First-principles data

According to DFT-PBEsol, Cs3SbS3 (space group R3m) has a volume of 36.0 Å³ per atom.
At the DFT-PBEsol level, K2CdSbH (space group P21/m) shows a volume of 28.1 Å³ per atom.